Simulation summary

Formula; Symmetry; Theory; Remark; Formation energy referenced to the P-3m1 phases of PtPd2 and PtAu2 [meV atom⁻¹]
monoclinic Pt4Pd3Au5; Cm, monoclinic; DFT-LDA; doubtful: it includes the strain energy of another functional's geometry; -16.54